Within HSE06+D3, NaLi2AlS3 (Pnma) is found to have a volume of the conventional unit cell of 539.3 Å³, a number of atoms in the cell of 28 and a volume per atom of 19.26 Å³.

Within PBEsol, Tl2NbBr4I2 (I4/mmm) is found to have a unit cell volume of 576.3 Å³ and a number of formula units Z of 2.

Within rev-vdW-DF2, CaHfAu2Sn4 (P4/mmm) is found to have a unit cell volume of 186.8 Å³ and a number of formula units Z of 1.

RbSn2PCl6 (P4/mmm) was studied in PBE, where its unit cell volume (Z = 1) equals 331.2 Å³.

rhombohedral double perovskite Ba2BiTaO6 was studied in PBEsol, where its conventional cell volume (hexagonal axes, 30 atoms) equals 466.3 Å³ and its volume per atom equals 15.54 Å³.

Within SCAN+rVV10, fluorite-type CoSi2 is found to have a unit cell volume of 148.5 Å³ and a number of formula units Z of 4.

Within r2SCAN, Ag4PbSI4 (P63mc) is found to have a unit cell volume of 678.8 Å³ and a number of formula units Z of 2.

Within revPBE, Cs3As (P63cm) is found to have a cell volume V (Z = 6) of 1312 Å³ and a volume per atom of 54.68 Å³.

Within MACE-MPA-0 (machine-learned potential), NaAgO (F-43m) is found to have a cell volume of 188.6 Å³ and a number of atoms in the cell of 12.

AgZnInSe3 (P1) was studied in HSE12s, where its unit cell volume (Z = 1) equals 158.3 Å³.

Ge2Y2S5 (P-3m1) was studied in BEEF-vdW, where its unit cell volume equals 218.5 Å³ and its number of atoms in the cell equals 9.

Within PBEsol, L12 Pd3Fe is found to have a cell volume V of 56.28 Å³ and a number of atoms in the cell of 4.

Within BLYP, Te (Pm-3m) is found to have a cell volume of 35.83 Å³ and a number of atoms in the cell of 1.

Within r2SCAN, SrPtIrO6 (P312) is found to have a volume of the unit cell (Z = 1) of 126.8 Å³.

Within r2SCAN+rVV10, VTcCl6 (P31m) is found to have a unit cell volume of 189.0 Å³, a number of formula units Z of 1 and a volume per atom of 23.63 Å³.

Within r2SCAN, Be4ZrN4 (C2/c) is found to have a unit cell volume of 312.8 Å³ and a number of atoms in the cell of 36.